First-principles data

[DFT-LDA] cubic Mo₂Ta (Fd3̄m, No. 227): unit cell volume = 390.1 Å³, number of atoms in the cell = 24
[DFT (r2SCAN)] hexagonal Tc₂CH (P6₃/mmc, No. 194): unit cell volume = 71.20 Å³, number of atoms in the cell = 8, volume per atom = 8.900 Å³
[MACE-MPA-0 (machine-learned potential)] monoclinic AlInO₆Sc₂ (Cm, No. 8): unit cell volume = 250.6 Å³, number of formula units Z = 2
[DFT (r2SCAN)] MgZrO3 (R3c): unit cell volume (hexagonal axes, Z = 6) = 344.7 Å³
[DFT (PBEsol)] LaCuSn (P63/mmc): unit cell volume (Z = 2) = 144.4 Å³
[DFT (PBE)] YAlN2 (P3m1): unit cell volume (4 atoms) = 57.92 Å³, volume per atom = 14.48 Å³
[PET-MAD-S 1.6+D3(BJ) (machine-learned potential)] monoclinic Se₄SnTe (C2/m, No. 12): unit cell volume (12 atoms) = 321.1 Å³
[PBE0] double perovskite La₂MgO₆Sn: unit cell volume (Z = 2) = 258.8 Å³
[PET-MAD-S 1.6 (machine-learned potential)] rhombohedral BaCaIr₃Rh (R3̄m, No. 166): unit cell volume (hexagonal axes) = 688.5 Å³, number of formula units Z = 6
[DFT (PBE)] InBN2 (P-4m2): unit cell volume = 41.16 Å³, number of atoms in the cell = 4
[r2SCAN+U] triclinic Fe₁₂O₁₃ (P1̄, No. 2): unit cell volume (Z = 1) = 259.0 Å³
[RPBE] PtNiSi2 (P4mm): unit cell volume (4 atoms) = 54.53 Å³
[hybrid DFT (HSE06)] orthorhombic AuCoK₂O₄ (Amm2, No. 38): unit cell volume (Z = 2) = 300.7 Å³
[DFT (r2SCAN)] orthorhombic Cs₂GaH₄In (Pmma, No. 51): unit cell volume = 392.8 Å³, number of formula units Z = 2
[DFT (r2SCAN)] orthorhombic GaO (Immm, No. 71): unit cell volume (Z = 4) = 107.1 Å³
[rVV10] orthorhombic B₄Mn₃ (Immm, No. 71): unit cell volume = 111.9 Å³, number of formula units Z = 2, volume per atom = 7.990 Å³
[DFT (PBEsol)] cubic IrPtScZn (F4̄3m, No. 216): unit cell volume (Z = 4) = 239.6 Å³
[rigid-ion Morse (force field)] monoclinic GeO₆Si₂ (Cm, No. 8): unit cell volume (18 atoms) = 164.4 Å³
[DFT (r2SCAN)] monoclinic Ba₃O₂S₄Sr₃ (Cm, No. 8): unit cell volume (24 atoms) = 635.1 Å³
[r2SCANh] monoclinic AsNaTe₂ (Cc, No. 9): unit cell volume = 524.0 Å³, number of formula units Z = 4
[DFT (r2SCAN)] tetragonal Li₂O₂Pb (I4/mmm, No. 139): unit cell volume = 111.5 Å³, number of atoms in the cell = 10
[DFT (PBEsol)] rhombohedral CN₂Zn (R3̄m, No. 166): unit cell volume (hexagonal axes) = 126.1 Å³, number of atoms in the cell = 12
[DFT (PBEsol)] tetragonal AlCuHf (P4/nmm, No. 129): unit cell volume (6 atoms) = 97.91 Å³
[DFT-LDA] orthorhombic Al₃Ru₂Ti (Pmmm, No. 47): unit cell volume (12 atoms) = 165.5 Å³, volume per atom = 13.79 Å³
[DFT (PBE)] tetragonal AuO₄V (P4₂/m, No. 84): unit cell volume = 226.1 Å³, number of atoms in the cell = 12, volume per atom = 18.84 Å³
[DFT (r2SCAN)] tetragonal In₁₃Mg₃ (P4/mmm, No. 123): unit cell volume (16 atoms) = 396.8 Å³
[r2SCAN+U] CsUBr6 (R-3m): unit cell volume (hexagonal axes) = 949.9 Å³, number of atoms in the cell = 24
[r2SCAN+rVV10] hexagonal SbSc₂Te (P6₃/mmc, No. 194): unit cell volume (Z = 2) = 201.9 Å³
[MACE-MPA-0+D3(BJ) (machine-learned potential)] cubic CsKS (F4̄3m, No. 216): unit cell volume = 469.8 Å³, number of atoms in the cell = 12
[DFT (r2SCAN)] tetragonal Cu₈Ga₄Mn₂TiZr (I4/mmm, No. 139): unit cell volume (32 atoms) = 435.1 Å³, volume per atom = 13.60 Å³
[rVV10] cubic B₆Y (Pm3̄m, No. 221): unit cell volume = 68.86 Å³, number of formula units Z = 1
[MACE-MPA-0 (machine-learned potential)] hexagonal Cd₂Nb (P6/mmm, No. 191): unit cell volume = 56.97 Å³, number of formula units Z = 1